Computed values

TlSnVF6 (P1) by r2SCAN+U => μ_0M_s 0.16 T
Cs3IBr (P2_1/m, monoclinic) by r2SCAN+rVV10 => μ_0M_s 0.011 T, spin polarisation at the Fermi level 32 %
kagome-staircase nickel orthovanadate by r2SCAN+U => μ_0M_s 0.17 T
MnSbSe (P2_1/c, monoclinic) by r2SCAN => μ_0M_s 0.65 T, spin polarisation at the Fermi level 97 %
CrFeAs (P-62m, hexagonal) by r2SCAN => μ_0M_s 0.31 T, spin polarisation at the Fermi level 60 %
CsPbNpTe3 (P2_1/m, monoclinic) by r2SCAN+rVV10 => μ_0M_s 0.18 T
FrCrVF6 (Imma, orthorhombic) by r2SCAN+U => μ_0M_s 0.49 T, spin polarisation at the Fermi level 100 %
Cs2CoPd3F12 (P-1, triclinic) by r2SCAN+U => μ_0M_s 0.19 T
K2PaCl6 (C2/m) by r2SCAN+rVV10 => μ_0M_s 0.043 T
Fe5NiAl6 (Cmmm, orthorhombic) by r2SCAN => μ_0M_s 0.22 T, spin polarisation at the Fermi level 11 %
Ti4WAl3 (P4/mmm) by r2SCAN => μ_0M_s 0.050 T, spin polarisation at the Fermi level 40 %
MnNi2PdN (P4/mmm, tetragonal) by r2SCAN => μ_0M_s 1.03 T, spin polarisation at the Fermi level -38 %